Computed values

Calculations on NiAl5 (space group P4/mmm) with GGA-PBE yield a unit cell volume of 90.09 Å³ and a number of atoms in the cell of 6.
With GGA-PBEsol, we obtain for hcp cadmium a unit cell volume of 42.01 Å³, a number of atoms in the cell of 2 and a volume per atom of 21.00 Å³.
With PET-OMat-S (machine-learned potential), we obtain for Li2Cu2MoS4 (space group I-42m) a unit cell volume of 330.2 Å³ and a number of formula units Z of 2.
With GGA-PBE, we obtain for Mg4S2SeTe (space group R3m) a unit cell volume (hexagonal axes) of 637.8 Å³, a number of formula units Z of 3 and a volume per atom of 26.57 Å³.
Calculations on LuIn3 intermetallic (space group Pm-3m) with GGA-PBEsol yield a unit cell volume of 91.76 Å³ and a number of atoms in the cell of 4.
With r²SCAN+rVV10, we obtain for dhcp lanthanum a unit cell volume of 144.0 Å³ and a number of atoms in the cell of 4.
With r²SCAN, we obtain for Sr2NBr (space group R-3m) a unit cell volume (hexagonal axes, Z = 3) of 295.3 Å³ and a volume per atom of 24.61 Å³.
Calculations on In3P2As (space group I-4m2) with GGA-PBE yield a unit cell volume (Z = 2) of 329.0 Å³ and a volume per atom of 27.42 Å³.